Calculated properties

At the r2SCAN+rVV10 level, Te2S (P3m1) shows a volume of the unit cell (3 atoms) of 85.68 Å³.